Simulation summary

Compound	Space group	Case	Theory	Remark	Result
Ca2Zn4InAl3	P-4m2	-	r2SCAN	-	field gradient Vzz (Ca) 1.17 ×10²¹ V/m²; field gradient's asymmetry (Ca) 0.14; quadrupole coupling size (Ca) 1.15 MHz; highest NQR line (Ca) 0.246 MHz; field gradient Vzz (In) -3.89 ×10²¹ V/m²; field gradient's asymmetry (In) 0.00
Sc5PSe4	I4/m	+1.6% uniaxial strain along [100], other dimensions held	MACE-MPA-0 (machine-learned potential)	-	energy relative to the unstrained cell 2.092 meV/atom; uniaxial stress, positive in tension 1.983 GPa
xenotime-type lutetium arsenate	-	-	r2SCAN	-	vibrational free energy (50 K) 73 meV/atom; vibrational free energy (100 K) 71 meV/atom; vibrational free energy (200 K) 62 meV/atom; vibrational free energy (298 K) 45 meV/atom; vibrational free energy (600 K) -41 meV/atom; vibrational free energy (1000 K) -210 meV/atom
copper(II) phosphate (Cu3(PO4)2)	R3	-	r2SCAN+U	-	net moment 0.00 μB per atom
Gd2H2I3Br	P3m1	-	r2SCAN+rVV10	-	electron density of states mass 26 m_e; effective density of conduction states at 300 K 3.4e+21 per cm³; distance to the next conduction band of its spin 0.01 eV; hole mass 1.5 m_e; hole density of states mass 2.8 m_e; effective density of valence states at 300 K 1.2e+20 per cm³
LaCo2Al9	I41/amd	-	r2SCAN	-	electrons per atom (filled shells, La 5d) 2.4; band centre from the Fermi level (filled shells, La 5d) -2.70 eV; electrons per atom (filled shells, La 4f) 0.2; band centre from the Fermi level (filled shells, La 4f) -1.57 eV; electrons per atom (filled shells, Co 3d) 8.1; band centre from the Fermi level (filled shells, Co 3d) -1.93 eV
Sr2NiTaO6	I4/m	-	r2SCAN	the magnetic order is undecided	net moment 0.10 μB per atom
Sc12Ni5Bi	Immm	-	r2SCAN	-	theoretical band gap 0.00 eV
commensurate CDW 1T-TaSe2	P-1	-	r2SCAN+rVV10	-	states at Fermi level with spin-orbit coupling 0.20 per eV per atom
CaAg2Se2	I4/mmm	-	r2SCAN	-	volume 22.4 Å³ per atom
Cr2Ta2O11	R-3m	-	r2SCAN+rVV10	-	energy of formation -2.38 eV per atom
cubic erbium pyrogermanate	-	-	HSE06	without spin-orbit coupling	least vertical distance from the electrons' band to the next, near its edge, in HSE06, up to 5 eV 1.50 eV
ScTiO	P4/nmm	-	HSE06	-	lowest optical phonon at the zone centre (negative if imaginary) 190.7 cm⁻¹
C12H12CdI2N6	P-1	-	r2SCAN+rVV10	-	bulk modulus 16 GPa
CaAuGa4	Cmcm	-	r2SCAN	-	theoretical band gap with spin-orbit coupling 0.00 eV
Sr2MnTiO5	Ima2	-	r2SCAN+U	-	shear modulus 60.3 GPa; Young's modulus 155 GPa; Poisson ratio 0.29; density 4.82 g/cm³; hydrostatic bulk modulus 119 GPa; universal anisotropy index 0.20
TaNi2Al	Fm-3m	+1% biaxial strain in the (001) plane, other dimensions held	PBEsol	without LO-TO splitting	top optical phonon 296 cm⁻¹
Ba2SnSe3F2	Pnma	at 300 K	r2SCAN+rVV10	-	lattice thermal conductivity 2.0 W/(m K); isotopically pure lattice thermal conductivity 2.0 W/(m K); lattice thermal conductivity in 100 nm grains 1.5 W/(m K); lattice thermal diffusivity 1.3 mm²/s; isochoric heat capacity 1.56 MJ/(m³ K); heat capacity weighted anharmonic linewidth percent of frequency 1.7
Cd3BeO4	Pmn21	holes	HSE06 with spin–orbit coupling	-	Seebeck coefficient at 600 K (doping 1e+18 per cm³) 726 μV/K; Seebeck coefficient at 600 K (doping 1e+19 per cm³) 529 μV/K; Seebeck coefficient at 600 K (doping 1e+20 per cm³) 338 μV/K; Seebeck coefficient at 600 K (doping 1e+21 per cm³) 181 μV/K
InGa5Te4S2	Cm	-	r2SCAN+D3(BJ)	-	mean electron mass 0.39 electron masses
Ca3ScNSb2	Immm	-	PBEsol	-	volume 23.6 Å³ per atom
Na3B20	Cmmm	-	r2SCAN	-	rms displacement along one axis at 298 K (Na) 0.122 Å; rms displacement along one axis at 298 K (B) 0.066 Å
β-indium monoselenide	-	-	r2SCAN with spin–orbit coupling	The undoped crystal's own electrons and holes change the coefficient by 10 μV/K or more up to 10¹⁸ per cm³ at 900 K, and the second set's often at heavier doping and lower temperature too. Those values hang on the gap, and on giving electrons and holes the same relaxation time. r2SCAN usually makes a gap too narrow. HSE06 gives these bands a gap of 1.18 eV	undoped Seebeck coefficient (a, 600 K) -645 μV/K; undoped Seebeck coefficient (a, 900 K) -437 μV/K; undoped Seebeck coefficient (c, 600 K) -36 μV/K
Ca3UO6	R-3	at 600 K	r2SCAN	-	lattice thermal conductivity (a) 3.3 W/(m K); lattice thermal conductivity (b) 3.3 W/(m K); lattice thermal conductivity (c) 3.1 W/(m K)
Pt2B	P63/mmc	-	vdW-DF2	-	energy of formation -0.08 eV per atom
Hf6FeAl2	P-62m	-	r2SCAN	metallic, and in good metals electrons carry most of the heat	bulk over shear modulus 1.81; longitudinal sound speed 4.26 km/s; transverse sound speed 2.40 km/s; mean sound speed 2.67 km/s; Debye temperature 296 K; minimum lattice thermal conductivity 0.70 W/(m K)
AlWO5	P-3	-	r2SCAN+rVV10	-	density 6.39 g/cm³; energy above competing phases 70 meV/atom; cohesive energy 6.24 eV/atom
CaCu3Ga2Ta2O12	Pn-3	-	r2SCAN with spin–orbit coupling	-	orbital moments (spins along a, Cu) 0.044 μB
GeAsSe	Pnna	I on Se's site	r2SCAN+rVV10 with HSE06 band edges	further charges may be stable	emission width at 300 K (hole capture at charge -1) 0.29 eV
TbIr3B2	P6/mmm	negative charge carriers (e⁻)	r2SCAN with spin–orbit coupling	The undoped crystal's own electrons and holes change the coefficient by 10 μV/K or more up to 10²¹ per cm³ at 300 K, up to 10²¹ at 600 K and up to 10²¹ at 900 K, and the second set's often at heavier doping and lower temperature too. Those values hang on the overlap, and on giving electrons and holes the same relaxation time. r2SCAN can close a real gap. In the DFT code and without spin-orbit coupling, HSE06 gives these bands no gap	highest power factor over relaxation time (300 K) 6.8 ×10¹⁰ W/(m K² s); highest power factor over relaxation time (600 K) 17 ×10¹⁰ W/(m K² s); highest power factor over relaxation time (900 K) 29 ×10¹⁰ W/(m K² s)
BaBiPuO6	P-31c	-	HSE06	-	theoretical least direct gap 2.89 eV
In2O3	C2/m	-	r2SCAN	-	mean distance from the In site to its first shell of neighbours 2.239 Å